With r2SCAN, we obtain for HfFePd6 (space group P4/mmm) an energy above the ground-state hull of 5 meV/atom, an energy of cohesion of 4.97 eV/atom, a density of states at the Fermi energy of 0.32 per eV per atom, a bare electronic specific heat coefficient γ of 6.00 mJ/(mol K²), a ρ of 11.98 g/cm^3 and a DFT+SOC formation energy of -0.520 eV/atom.

Calculations on orthorhombic lanthanum lutetium oxide (LaLuO3) with r2SCAN yield a constant-volume heat capacity (Cv, 50 K) of 24.5 J/(mol K), a constant-volume heat capacity (Cv, 100 K) of 54.0 J/(mol K), a constant-volume heat capacity (Cv, 200 K) of 89.0 J/(mol K), a constant-volume heat capacity (Cv, 298 K) of 105.0 J/(mol K), a constant-volume heat capacity (Cv, 600 K) of 119.0 J/(mol K) and a constant-volume heat capacity (Cv, 1000 K) of 122.5 J/(mol K).

With PET-OMat, harmonic, at constant volume, on a structure that the potential relaxed and DFT didn't, we obtain for the barium manganese selenide BaMn3Se4 (space group No. 152) a constant-volume heat capacity C_V at 298 K (MLIP, harmonic approximation) of 192.0 J/(mol K).

With r2SCAN+rVV10, we obtain for tetrafluorosilane (SiF4) (space group No. 217) a vibrational entropy at 50 K of 21.5 J/(mol K), a vibrational entropy at 100 K of 51.0 J/(mol K), a vibrational entropy at 200 K of 96.0 J/(mol K), a vibrational entropy at 298 K of 129.5 J/(mol K), a vibrational entropy at 600 K of 200.5 J/(mol K) and a vibrational entropy at 1000 K of 259.5 J/(mol K).

With PBEsol+DMFT, we obtain for paramontroseite vanadium dioxide (VO2) (uniaxially strained by -2% along [001]) a γ of 27.171 mJ/(mol K²).

Calculations on the Co-Ni-Ir compound Co2NiIr3 (space group No. 65) with r2SCAN yield an energy above the ground-state hull of 74 meV/atom, an energy of cohesion of 5.85 eV/atom, a density of states at the Fermi energy of 0.91 per eV per atom, a bare electronic specific heat coefficient γ of 12.78 mJ/(mol K²), a ρ of 16.57 g/cm^3 and a DFT+SOC formation energy of 0.050 eV/atom.

Experimentally, CaF2 (Fm-3m) has a linear thermal expansion coefficient of 19.5 10⁻⁶/K, a Grüneisen parameter of 1.89 (high-temperature value, thermal expansion) and a standard entropy of 68.5 J/(mol K) (298 K). Experimentally, CaF2 (fluorspar, Fm-3m) has a heat capacity of 68.7 J/(mol K) (303 K). With r2SCAN, we obtain for cotunnite-type calcium fluoride (CaF2) a wavenumber of the lowest-lying optical phonon at the Brillouin zone centre (negative if imaginary) of 88.29 cm⁻¹, an average linear CTE at 300 K of 18.52 ppm/°C, a Grüneisen parameter at 300 K of 1.658, a C_P(T = 300 K) of 66.87 J/(mol K) and a third-law entropy at 298.15 K of 69.78 J/(mol K).

With r2SCAN, we obtain for ordered Mg2Si0.5Ge0.5 (space group No. 166) a third-law entropy at 298.15 K of 80.19 J/(mol K).